Task: estimate the r2SCAN+rVV10 result for Tl2Mn3Te6 (C2/m).
Answer: nearest neighbours (Mn–Te) 2.76 Å and nearest neighbours (Tl–Te) 3.28 Å

Task: estimate the DFT (r2SCAN) result for La3InSn3 (C2/m).
Answer: nearest neighbours (In–Sn) 2.97 Å, nearest neighbours (Sn–Sn) 3.02 Å and nearest neighbours (La–Sn) 3.29 Å

Task: estimate the DFT (r2SCAN) result for Ti9ZnGa2 (P4/mmm).
Answer: nearest neighbours (Ti–Ga) 2.82 Å, nearest neighbours (Ti–Ti) 2.83 Å and nearest neighbours (Ti–Zn) 2.84 Å

Q: What does DFT (r2SCAN) give for Ca3Zn3In (C2/m)?
A: The nearest neighbours (Zn–Zn) is 2.55 Å, the nearest neighbours (Zn–In) is 2.69 Å and the nearest neighbours (Ca–Zn) is 3.17 Å.

Task: estimate the DFT (r2SCAN) result for Pt2InSn (Pmmn).
Answer: nearest neighbours (Pt–Sn) 2.72 Å and nearest neighbours (Pt–In) 2.77 Å

Q: What does DFT (r2SCAN) give for MnCoIrGe (F-43m)?
A: The nearest neighbours (Co–Ge) is 2.57 Å, the nearest neighbours (Mn–Co) is 2.57 Å and the nearest neighbours (Mn–Ir) is 2.57 Å.

Task: estimate the DFT (r2SCAN) result for Li8Nd7Ge10 (Cmmm).
Answer: nearest neighbours (Ge–Ge) 2.49 Å, nearest neighbours (Li–Ge) 2.59 Å, nearest neighbours (Li–Li) 2.59 Å, nearest neighbours (Nd–Ge) 3.11 Å and nearest neighbours (Li–Nd) 3.13 Å

Q: What does r2SCAN+rVV10 give for TiSeS (P63mc)?
A: The nearest neighbours (Ti–S) is 2.41 Å and the nearest neighbours (Ti–Se) is 2.56 Å.

Q: What does r2SCAN+rVV10 give for RbMg4Bi2As (P4/mmm)?
A: The nearest neighbours (Mg–As) is 2.86 Å, the nearest neighbours (Mg–Bi) is 2.86 Å and the nearest neighbours (Rb–Bi) is 3.92 Å.

Task: estimate the DFT (r2SCAN) result for MgZn2-type NdRe2.
Answer: nearest neighbours (Re–Re) 2.70 Å and nearest neighbours (Nd–Re) 3.19 Å

Task: estimate the DFT (r2SCAN) result for Pd3Sb (Pmmn).
Answer: nearest neighbours (Pd–Sb) 2.78 Å and nearest neighbours (Pd–Pd) 2.81 Å

Q: What does r2SCAN+rVV10 give for H2SO5 (Pbca)?
A: The nearest neighbours (H–O) is 0.99 Å, the nearest neighbours (S–O) is 1.42 Å and the nearest neighbours (O–O) is 1.45 Å.